DFT results

Task: estimate the DFT (r2SCAN) result for TaNbIr2 (space group P4/mmm, No. 123).
Answer: bulk modulus 284 GPa

Q: What does DFT (r2SCAN) give for YTa2Ga4 (space group I4/mmm, No. 139)?
A: The bulk modulus is 134 GPa.

Q: What does DFT (PBEsol) give for HfV4Mo (space group Cmmm, No. 65)?
A: The bulk modulus is 181 GPa.

Q: What does r2SCAN+U+rVV10 give for In2V2O7 (space group Fd-3m)?
A: The bulk modulus is 221 GPa.